Simulation summary

[r2SCAN+rVV10] Sc2S3 (space group P-3m1), at 600 K: median group velocity of heat-carrying phonons along the direction of lowest thermal conductivity = 2.7 km/s, median heat-carrier lifetime in the least thermally conductive direction = 33 ps